Simulation summary

[r2SCAN+rVV10] NbZr3Se8 (No. 166): E_hull = 51 meV/atom, cohesive energy = 5.24 eV atom⁻¹, DOS at the Fermi level = 0.25 per eV per atom, γ_bare = 7.0 mJ/(mol K²), density = 5.46 g cm⁻³
[r²SCAN] CuCa2O3 (No. 71): C_V at 50 K = 12.6 J/(mol K), C_V at 100 K = 51.6 J/(mol K), C_V at 200 K = 102.0 J/(mol K), C_V at 298 K = 123.6 J/(mol K), C_V at 600 K = 142.2 J/(mol K), C_V at 1000 K = 147.0 J/(mol K)
[r²SCAN] In2Ag9Sr3 (No. 71): E_hull = 46 meV/atom, cohesive energy = 2.81 eV atom⁻¹, DOS at the Fermi level = 0.45 per eV per atom, γ_bare = 14.7 mJ/(mol K²), density = 7.41 g cm⁻³
[r²SCAN] GaYb (No. 221): phonon entropy S_ph(50 K) = 17.0 J/(mol K), phonon entropy S_ph(100 K) = 41.4 J/(mol K), phonon entropy S_ph(200 K) = 72.8 J/(mol K), phonon entropy S_ph(298 K) = 92.0 J/(mol K), phonon entropy S_ph(600 K) = 126.6 J/(mol K), phonon entropy S_ph(1000 K) = 152.0 J/(mol K)
[r2SCAN+rVV10] LaTeCl (No. 129): C_V at 50 K = 31.5 J/(mol K), C_V at 100 K = 56.1 J/(mol K), C_V at 200 K = 69.0 J/(mol K), C_V at 298 K = 72.0 J/(mol K), C_V at 600 K = 74.1 J/(mol K), C_V at 1000 K = 74.7 J/(mol K)
[PBEsol+DMFT] CuPtCo5 (No. 107), +1.5% shear, axes [110] and [001]: electronic specific heat coefficient = 122.57 mJ/(mol K²)
[PBEsol+DMFT] RhRu (No. 164): electronic specific heat coefficient = 6.078 mJ/(mol K²)
[r²SCAN] AgSc3N (No. 221): E_hull = 26 meV/atom, cohesive energy = 4.95 eV atom⁻¹, DOS at the Fermi level = 0.70 per eV per atom, γ_bare = 8.20 mJ/(mol K²), density = 4.93 g cm⁻³
[PBEsol+DMFT] AuRh5 (No. 123): electronic specific heat coefficient = 23.064 mJ/(mol K²)
[r²SCAN] CoRh2Ga8 (C2/m): E_hull = 75 meV/atom, cohesive energy = 3.80 eV atom⁻¹, DOS at the Fermi level = 0.35 per eV per atom, γ_bare = 9.1 mJ/(mol K²), density = 8.25 g cm⁻³
[r2SCAN+rVV10] PtSrBa (No. 156): E_hull = 35 meV/atom, cohesive energy = 4.07 eV atom⁻¹, DOS at the Fermi level = 0.38 per eV per atom, γ_bare = 2.70 mJ/(mol K²), density = 5.62 g cm⁻³, energy of formation including the spin-orbit interaction = -0.585 eV atom⁻¹
[r²SCAN] InMn8Zr3 (No. 156): E_hull = 14 meV/atom, cohesive energy = 3.92 eV atom⁻¹, DOS at the Fermi level = 0.67 per eV per atom, γ_bare = 19.0 mJ/(mol K²), density = 6.94 g cm⁻³
[r²SCAN] Fe2La3Si2N3 (No. 139): E_hull = 0.0 meV/atom, cohesive energy = 5.61 eV atom⁻¹, DOS at the Fermi level = 0.24 per eV per atom, γ_bare = 5.7 mJ/(mol K²), density = 6.42 g cm⁻³
[PBEsol+DMFT] V4W5 (I4/mmm), (100) surface, 9.2 Å film: electronic specific heat coefficient = 82.152 mJ/(mol K²)
[PBEsol+DMFT] L12 Pd3Ti, +1.2% (111) biaxial strain: electronic specific heat coefficient = 4.108 mJ/(mol K²)
[r²SCAN] Ba2Au4Ge3Bi (No. 115): E_hull = 56 meV/atom, cohesive energy = 3.68 eV atom⁻¹, DOS at the Fermi level = 0.45 per eV per atom, γ_bare = 10.7 mJ/(mol K²), density = 10.16 g cm⁻³, energy of formation including the spin-orbit interaction = -0.516 eV atom⁻¹
[r2SCAN, harmonic, at constant volume] SnCdGeAsP (No. 1), element: Cd: C_V(298 K) from r2SCAN harmonic phonons = 117.0 J/(mol K)
[PBEsol+DMFT] Rh6CoNi (P4/mmm), 1 + 1 superlattice: electronic specific heat coefficient = 56.936 mJ/(mol K²)
[r²SCAN] Ir5RuMg2B2 (No. 127): E_hull = 45 meV/atom, cohesive energy = 6.14 eV atom⁻¹, DOS at the Fermi level = 0.28 per eV per atom, γ_bare = 6.6 mJ/(mol K²), density = 14.22 g cm⁻³, energy of formation including the spin-orbit interaction = -0.351 eV atom⁻¹
[r²SCAN] PdMgCa2 (No. 123): E_hull = 95 meV/atom, cohesive energy = 2.86 eV atom⁻¹, DOS at the Fermi level = 0.69 per eV per atom, γ_bare = 6.48 mJ/(mol K²), density = 3.33 g cm⁻³
[r²SCAN] Na2YF6 (P-62m): E_hull = 70 meV/atom, cohesive energy = 4.55 eV atom⁻¹, DOS at the Fermi level = 0.83 per eV per atom, γ_bare = 17.73 mJ/(mol K²), density = 3.79 g cm⁻³
[r²SCAN] PtMgLiO4 (No. 74): E_hull = 65 meV/atom, cohesive energy = 4.49 eV atom⁻¹, DOS at the Fermi level = 0.46 per eV per atom, γ_bare = 7.70 mJ/(mol K²), density = 6.28 g cm⁻³, energy of formation including the spin-orbit interaction = -1.607 eV atom⁻¹
[PBEsol+DMFT] epsilon-Ti2N: electronic specific heat coefficient = 4.242 mJ/(mol K²)
[r²SCAN] Sn2ZnLu (No. 129): E_hull = 33 meV/atom, cohesive energy = 3.46 eV atom⁻¹, DOS at the Fermi level = 0.39 per eV per atom, γ_bare = 3.68 mJ/(mol K²), density = 8.91 g cm⁻³, energy of formation including the spin-orbit interaction = -0.376 eV atom⁻¹
[r²SCAN] a-Zr-N-Ta-B (35 at.% N, 10 at.% Ta and 5 at.% B, balance Zr) (remark: a learned potential made the glass; some cells are partly ordered): S_vib at T = 300 K = 2.93 k_B per atom, zero point energy E_ZP = 53.5 meV/atom
[PBEsol+DMFT] Ni3InSnS2 (R-3m), -0.75% biaxial strain in the (0001) plane: electronic specific heat coefficient = 7.280 mJ/(mol K²)
[r²SCAN] Sn2ZnSr3 (No. 62): E_hull = 34 meV/atom, cohesive energy = 2.88 eV atom⁻¹, DOS at the Fermi level = 0.37 per eV per atom, γ_bare = 5.28 mJ/(mol K²), density = 4.62 g cm⁻³, energy of formation including the spin-orbit interaction = -0.654 eV atom⁻¹
[r²SCAN] Ag5Pb2O6 (P-31m): E_hull = 0.0 meV/atom, cohesive energy = 3.42 eV atom⁻¹, DOS at the Fermi level = 0.10 per eV per atom, γ_bare = 2.9 mJ/(mol K²), density = 8.80 g cm⁻³, energy of formation including the spin-orbit interaction = -0.529 eV atom⁻¹; vs observed: Sommerfeld coefficient 3.42 mJ/(mol K²) (single crystal, specific heat)
[r²SCAN] In5MoZr6 (No. 10): E_hull = 46 meV/atom, cohesive energy = 4.65 eV atom⁻¹, DOS at the Fermi level = 0.70 per eV per atom, γ_bare = 19.9 mJ/(mol K²), density = 7.88 g cm⁻³
[r²SCAN] Ca2CuAu3Sn4 (P-4m2): E_hull = 65 meV/atom, cohesive energy = 3.59 eV atom⁻¹, DOS at the Fermi level = 0.35 per eV per atom, γ_bare = 8.4 mJ/(mol K²), density = 8.55 g cm⁻³, energy of formation including the spin-orbit interaction = -0.460 eV atom⁻¹
[r²SCAN] Zr2CuGe2 (C2/m): E_hull = 16 meV/atom, cohesive energy = 5.33 eV atom⁻¹, DOS at the Fermi level = 0.44 per eV per atom, γ_bare = 5.15 mJ/(mol K²), density = 7.55 g cm⁻³
[r2SCAN+U, harmonic] CrCaBa2O6 (No. 225): first phononic bandgap edge ratio f_upper/f_lower from r2SCAN+U (1 when there is no gap) = 1.12, r2SCAN+U ZPE = 53.9 meV/atom, phonon entropy at 298 K calculated with r²SCAN+U = 250 J/(mol K)